{"compound": "NpLi6O6", "space_group": "R-3m", "method": "r2SCAN shifted to the HSE06 gap", "ordinary refractive index at 589 nm": 1.83, "c-axis refractive index at 589 nm": 1.76}
{"compound": "Al4Pd2RuLa", "space_group": "R-3m", "method": "r2SCAN", "second-order elastic constant C11 [GPa]": 224, "second-order elastic constant C12 [GPa]": 81.2, "second-order elastic constant C13 [GPa]": 55.7, "second-order elastic constant C33 [GPa]": 139, "second-order elastic constant C44 [GPa]": 61.4, "second-order elastic constant C14 [GPa]": -21.9}
{"compound": "hexagonal cobalt(0001)/AuSn4(001)", "method": "r2SCAN+rVV10", "ideal work of separation (W_sep) [J/m²]": 2.32, "shortest nearest-neighbor distance across the interface [Å]": 2.57, "contact potential difference [eV]": 0.62}
{"compound": "Sn3Pd4Sr2As", "space_group": "P-4m2", "method": "r2SCAN", "intensity reflection coefficient at 450 nm [%]": 37, "intensity reflection coefficient at 550 nm [%]": 61, "intensity reflection coefficient at 633 nm [%]": 69, "intensity reflection coefficient at 650 nm [%]": 69}
{"compound": "HoNdNa2O4", "space_group": "I-4m2", "method": "r2SCAN shifted to the HSE06 gap", "ordinary refractive index at 589 nm": 1.87, "c-axis refractive index at 589 nm": 1.90}
{"compound": "Ba2HfOS3", "space_group": "Immm", "method": "HSE06", "ε_inf": 5.15, "refractive index": 2.27, "linear birefringence": 0.152, "below-gap reflectance": 0.151, "αel [Å³ per formula unit]": 23.5}
{"compound": "SmAu3Al7", "space_group": "R-3c", "method": "r2SCAN", "product of resistivity and electron mean free path along the least favourable axis [×10⁻¹⁶ Ω m²]": 67.1}
{"compound": "Nd2Ca2O3N", "space_group": "R-3m", "method": "r2SCAN", "lowest plasma energy ħω_p over all polarisations [eV]": 0.37, "Ep,mid/Ep,max of the three principal plasma energies": 1, "solar absorptance of a flat surface [%]": 55, "visible light transmission (VLT) at 10 nm film thickness [%]": 64, "plasmonic quality factor −ε1/ε2 at 633 nm": 0.00, "optical reflectance for 633 nm light [%]": 39}
{"compound": "KZnAs", "space_group": "P63/mmc", "system": "(11-24) surface, ending in KZnAs over KZnAs", "method": "r2SCAN+rVV10", "outward relaxation of surface K atoms relative to the slab center [Å]": 0.35, "outward relaxation of surface Zn atoms relative to the slab center [Å]": -0.49, "outward relaxation of surface As atoms relative to the slab center [Å]": 0.19}
{"compound": "Y4TeSe3", "space_group": "P63/mmc", "method": "r2SCAN", "E_form [eV per atom]": -1.91}
{"compound": "Pt3YB", "space_group": "P21/m", "method": "r2SCAN", "unscreened Drude plasma energy [eV]": 3.37, "minimum unscreened plasma energy over polarizations [eV]": 2.18, "plasmonic quality factor −ε1/ε2 at 633 nm": 0.01, "percentage of solar radiation absorbed by an opaque slab [%]": 44, "daylight transmittance of a 10 nm film [%]": 25, "width of the hyperbolic region [eV]": 0.00}
{"compound": "LuMoO4Cl", "space_group": "P-1", "method": "r2SCAN", "vibrational free energy F_vib at T = 50 K [meV per atom]": 62, "vibrational free energy F_vib at T = 100 K [meV per atom]": 59, "vibrational free energy F_vib at T = 200 K [meV per atom]": 46, "vibrational free energy F_vib at T = 298 K [meV per atom]": 25, "vibrational free energy F_vib at T = 600 K [meV per atom]": -78, "vibrational free energy F_vib at T = 1000 K [meV per atom]": -269}
{"compound": "CrSb3S8", "space_group": "R-3m", "method": "r2SCAN+rVV10", "exfoliation energy [meV Å⁻²]": 18.0, "exfoliation energy [meV per atom]": 68, "density of states D(EF) of the free-standing layer [per eV per atom]": 0.29, "monolayer work function [eV]": 5.51, "net moment μ_net of the free-standing layer [μB per formula unit]": 1.95}
{"compound": "double perovskite RuTmSr2O6", "method": "HSE06", "remark": "4f levels left out", "calculated Eg [eV]": 2.33}
{"compound": "Pd2MgSc", "space_group": "Fm-3m", "method": "r2SCAN", "unscreened Drude plasma energy [eV]": 6.70, "lowest plasmon frequency [eV]": 11.03, "plasmonic quality factor −ε1/ε2 at 633 nm": 0.29, "percentage of solar radiation absorbed by an opaque slab [%]": 32, "daylight transmittance of a 10 nm film [%]": 46, "average interband ε₂ between 800 and 2500 nm": 9.5}
{"compound": "tungsten(110) coating on B-terminated ditantalum boride (001)", "method": "r2SCAN+rVV10", "separation work [J/m²]": 6.11, "interfacial work of adhesion (bounded above by 2γ of the metal) [J/m²]": 6.11, "equilibrium wetting angle θeq [degrees]": 56, "film–substrate separation [Å]": 1.38}